{"compound": "HfCrFeAl", "space_group": "F-43m", "method": "HSE", "calculated band gap Eg [eV]": 1.23}
{"compound": "InW3Te3", "space_group": "P63/m", "method": "HSE", "calculated band gap Eg [eV]": 0.00}
{"compound": "MgO10P2V2", "space_group": "P21/c", "method": "r2SCAN+U and HSE06", "ν of the strongest IR band [cm-1]": 811, "IIR of the strongest band [km/mol]": 3440, "total IR intensity [km/mol]": 16615, "frequency of the highest polar LO mode [cm-1]": 1214}
{"compound": "mercury zinc sulfide (HgZnS2)", "space_group": "Pmn21", "system": "self-trapped electron polaron", "method": "r²SCAN", "remark": "no self-trapped carrier was found", "EST [eV]": 0.00}
{"compound": "titanium vanadium chloride (Ti2VCl6)", "space_group": "C2/m", "method": "r2SCAN+U+rVV10 shifted to the HSE06 gap", "refractive index at 589 nm for light polarized at 28° to a": 1.85, "index of refraction at 589 nm for light polarized 43° from the c-axis": 1.99, "refractive index along the b axis at 589 nm": 2.06}
{"compound": "BaMn2Sb2", "space_group": "I4/mmm", "method": "optB86b-vdW", "remark": "in its own antiferromagnetic order", "magnetic moment per atom [Bohr magnetons per atom]": 0.00}
{"compound": "FNSr", "space_group": "C2/m", "method": "r²SCAN", "bulk modulus [GPa]": 70}
{"compound": "alumina", "space_group": "Pnnm", "method": "r²SCAN", "formation energy relative to the convex hull [meV atom⁻¹]": 134, "cohesive energy Ec [eV per atom]": 6.32, "volumetric mass density [g/cm3]": 2.54, "measured": "Al2O3 (phase not stated): cohesive energy = 3076 kJ/mol (298 K, enthalpy of atomisation at 298.15 K), density = 3.9 g/cm³ (fiber)"}